Within r²SCAN, the (0001) surface plane of barium yttrium sulfide BaY$_2$S$_3$ (#164) (half a layer of Ba termination above S) is found to have an E$_{vac}$ − E$_F$ of 2.60 eV.
The (10-10) surface plane of La-Mg-Pt compound LaMgPt (#189) (La termination above Pt) was studied in r²SCAN, where its E$_{vac}$ − E$_F$ equals 2.66 eV.
The (111) surface of AlZrSbO6 (P42nm) (ending in AlO2 over O and Zr) was studied in r²SCAN, where its E$_{vac}$ − E$_F$ equals 7.51 eV.
Within HSE, the (11-20) surface plane of tantalum cobalt nickel silicide TaCoNiSi$_3$ (#160) (5.8 Å thick) is found to have an E$_{vac}$ − E$_F$ of 4.51 eV.